- C13H23N3O3 (P1, triclinic): r²SCAN+rVV10 shifted to the HSE06 gap refractive index at 589 nm (at 18° from a) 1.59, refractive index at 589 nm (at 43° from b) 1.61, refractive index at 589 nm (at 30° from c) 1.64
- Ba2IrPdO6 (Fm-3m), on the lattice of Ba2IrNiO6: hybrid DFT (HSE06) largest spin moment on one atom 1.496 μB